compound & space group & functional & unit cell volume (59 atoms) [Å³] \\
\hline
Ba16Hf8S35 & P1 & r²SCAN+rVV10 & 1586 \\